1. ZrSi2-type hafnium digermanide: the Boltzmann equation for a metal (r2SCAN, scaled by Ziman's formula, with PBEsol's spin-orbit correction) ρ_ph(77 K) from Ziman's formula (r2SCAN, with any SOC correction) 4.54 uOhm cm
2. MoTa₂ [P4/nmm]: the Boltzmann equation for a metal (r2SCAN, scaled by Ziman's formula, with PBEsol's spin-orbit correction) ρ_ph(77 K) from Ziman's formula (r2SCAN, with any SOC correction) 1.89 uOhm cm